PBE run on Y3NiC4 (space group Immm) finished: unit cell volume (16 atoms) = 217.6 Å³
PBEsol run on Rh3ScY2 (space group P4/mmm, tetragonal) finished: unit cell volume (6 atoms) = 109.6 Å³